DFT results

## AlSiCN (P3m1)
r2SCAN meta-GGA results
square root of the c-axis mean-square displacement (MSD) of Al at 298 K: 0.057 Å
rms displacement of Al perpendicular to c at 298 K: 0.054 Å
square root of the c-axis mean-square displacement (MSD) of Si at 298 K: 0.051 Å
rms displacement of Si perpendicular to c at 298 K: 0.050 Å
square root of the c-axis mean-square displacement (MSD) of C at 298 K: 0.058 Å
rms displacement of C perpendicular to c at 298 K: 0.055 Å

## non-crystalline SiAlON (30.1 at.% Si, 11.1 at.% Al, 22.3 at.% O and 36.4 at.% N)
r2SCAN+rVV10 results
remark: a learned potential made the glass
phonon heat capacity Cv(500 K) in the harmonic approximation: 0.971 J/g·K
phonon heat capacity Cv(600 K) in the harmonic approximation: 1.04 J/g·K

## InGaZnO4 (P2/m), Mg on Zn's site next to a vacancy of Ga, an ordered alloy
PBE0 results
remark: the host may rearrange around Mg_Zn–v_Ga(0); the host may rearrange around v_Ga(0); v_Ga can rearrange into a lower defect
binding energy of the complex (> 0 is attractive) for (Mg_Zn-V_Ga)⁰ from Mg_Zn⁰ + V_Ga⁰: 0.07 eV

## tetragonal RuCo₂Sc₃ (#123)
r2SCAN meta-GGA results
unscreened Drude plasma frequency ħω_p: 3.64 eV
lowest principal unscreened plasma frequency: 2.65 eV
lowest plasmon energy ħω_pl: 12.70 eV
solar absorptance αs (opaque): 47 %
visible light transmittance of a 10 nm film: 26 %
width of the hyperbolic region: 0.00 eV

## LaRh2Cu4 (I4/mmm)
r2SCAN meta-GGA results
magnetic moment at the Rh site: 0.60 μB

## monoclinic PuCoRbCl₆ (#5)
r2SCAN+U+rVV10 results
energy separation to the next valence band of the same spin: 0.15 eV
depth of the opposite-spin valence-band top below the VBM: 2.11 eV

## tetragonal TiGa₃(101)/orthorhombic TaNi₃(100) interface
r2SCAN+rVV10 results
separation work: 3.77 J m-2
shortest film–substrate distance: 2.26 Å
V_CPD: -0.484 eV

## trigonal RuNaKCl₆ (#163)
r2SCAN+rVV10 results
energy above the ground-state hull: 58 meV per atom
E_coh per atom: 3.26 eV per atom
calculated density: 2.53 g/cm³

## orthorhombic Zn₄Pd₄Y₃ (#71)
r2SCAN meta-GGA results
ε2 at 3 eV excluding the intraband (Drude) term: 9.4
ε2 at 5 eV excluding the intraband (Drude) term: 4.2

## MnP-type PdSi
r2SCAN meta-GGA results
minimum Grüneisen parameter of zone-center modes above 50 cm⁻¹: 1.24
Grüneisen constant of the highest-wavenumber vibration at the Brillouin zone centre: 1.42
frequency shift per unit pressure of the highest Gamma-point phonon: 3.32 cm⁻¹ per GPa
highest Γ-point phonon frequency without LO–TO splitting: 380 cm-1
pressure slope dν/dP of the highest-wavenumber Raman band: 3.32 cm⁻¹ per GPa
hydrostatic bulk modulus: 162 GPa

## GaN–Si₀.₉P₀.₁O₂.₀₅ interface
dielectric-dependent PBE0 results
remark: a learned potential made the glass
theoretical insulator band gap: 9.719 eV

## monoclinic KRbSb₂O₄ (#5)
r2SCAN shifted to the HSE06 gap results
zero-frequency electronic refractive index: 1.89
high-frequency dielectric constant: 3.57
n(589 nm): 1.95
long-wavelength birefringence: 0.165
optical anisotropy Δn (589 nm): 0.186
Abbe number Vd: 20

## film of Sc(0001) on IrO₂(100)
r2SCAN+rVV10 results
remark: the interface didn't stay intact; this method failed its lab check
ideal work of separation (W_sep): 11.53 J m-2
min(W_sep, 2γ_metal): 3.00 J m-2
wetting angle θ: 0 degrees

## Ruddlesden-Popper ZrBa₂O₄ (#139)
r2SCAN meta-GGA results
remark: doubtful: two programs disagree under PBEsol
min. Ba–1NN distance: 2.629 Å

## V2MoTe6 (C2/m)
r2SCAN+rVV10 results
modulus of the V atomic spin moment with SO coupling: 1.30 μB

## tetragonal ZrP₂S₈ (#118), (101)-oriented surface, terminated by a half layer of S, with P beneath, from the bulk band edges
r2SCAN+rVV10 results
E_vac − E_CBM: 4.66 eV

## tetragonal Sb₂InSn (#123), -3% (001) biaxial strain, out-of-plane dimension fixed
PBEsol+D3(BJ)-ATM+SOC results
remark: doubtful
strain-induced change in total energy: 30.96 meV per atom

## CuCoFeF6 (P42nm)
r2SCAN+U results
Cu-site Vzz: 23.3 ×10²¹ V/m²
quadrupole asymmetry parameter for copper: 0.25
unsigned quadrupole coupling constant (QCC) of Cu: 124 MHz
max. NQR freq. (Cu): 62.6 MHz
Co-site Vzz: -9.31 ×10²¹ V/m²
quadrupole asymmetry parameter for cobalt: 0.32

## tetragonal Rb₄OBr₂ (#139), electrons
HSE06 with spin–orbit coupling results
peak relaxation-time-normalized power factor at 300 K: 2.6 ×10¹⁰ W/(m K² s)
peak relaxation-time-normalized power factor at 600 K: 7.3 ×10¹⁰ W/(m K² s)
peak relaxation-time-normalized power factor at 900 K: 13 ×10¹⁰ W/(m K² s)

## Mg2PtAl (P63/mmc)
DFT (PBEsol) results
electronic density of states near the Fermi level (within about 0.2 eV): 0.292 states/eV per atom
arithmetic mean of the Voigt and Reuss shear moduli: 54.34 GPa
isotropic Young's modulus in the Voigt–Reuss–Hill (VRH) scheme: 137.1 GPa
C11: 190.4 GPa
C12: 84.40 GPa
C13: 48.73 GPa

## TiNi2Ga5 (I4/mmm)
r2SCAN meta-GGA results
DOS at the Fermi level: 0.28 per eV per atom

## monoclinic In₃Ti₂Hf₄ (#12)
r2SCAN meta-GGA results
Ti-site Vzz: 2.18 ×10²¹ V/m²
quadrupole asymmetry parameter for titanium: 0.81
unsigned quadrupole coupling constant (QCC) of Ti: 13.0 MHz
max. NQR freq. (Ti): 2.60 MHz

## monoclinic Co₄ScY₃Mg₆ (#8)
r2SCAN meta-GGA results
calculated density: 3.928 g/cm³
mean nearest-neighbor separation: 2.699 Å
cell length a: 7.347 Å
lattice parameter b: 7.644 Å
length of lattice vector c: 10.60 Å
interaxial angle β in the conventional cell: 100.0 degrees

## RbAgCdSe2 (I-4m2)
DFT-LDA results
me*: 0.10 m_0